{"compound": "tetragonal F₂In₂O₅Pb₃", "space_group": "No. 139", "method": "SevenNet-l3i5 (machine-learned potential)", "volume of the unit cell [Å³]": 395.1, "number of formula units Z": 2}
{"compound": "orthorhombic B₆CaV₂", "space_group": "No. 71", "method": "MACE-MPA-0 (machine-learned potential)", "unit-cell volume (18 atoms) [Å³]": 175.2}
{"compound": "Ta2Ni3Ir2Pt", "space_group": "Amm2", "method": "r2SCAN", "cell volume [Å³]": 219.5, "number of atoms in the cell": 16}
{"compound": "orthorhombic IrLa₄Lu₂Te₂", "space_group": "No. 38", "method": "optPBE-vdW", "volume of the conventional unit cell (Z = 2) [Å³]": 532.2}
{"compound": "monoclinic Al₄CoIr₂", "space_group": "No. 12", "method": "SevenNet-l3i5 (machine-learned potential)", "unit cell volume (14 atoms) [Å³]": 210.9}
{"compound": "CsNa2BiSe4", "space_group": "I-42m", "method": "vdW-DF-cx", "unit cell volume (16 atoms) [Å³]": 540.3}
{"compound": "trigonal Ge₅Si₃", "space_group": "No. 156", "method": "PBEsol", "unit cell volume [Å³]": 174.3, "number of formula units Z": 1}
{"compound": "trigonal AlN₆Sc₅", "space_group": "No. 157", "method": "PBEsol", "unit cell volume [Å³]": 152.0, "number of atoms in the cell": 12, "volume per atom [Å³]": 12.67}